formula; space group; functional; remark; total spin moment [μB per formula unit]
LaTlOSe; P-3m1; r2SCAN meta-GGA; -; 0.00
olivine-type FeLiAsO4; -; HSE06 hybrid DFT; not the ground state; 4.00
NiCu3O6; C2; r2SCAN+U; -; 0.00
V4Ni2Rb2O13; C2/m; PBE+U; another spin order may be lower; 4.0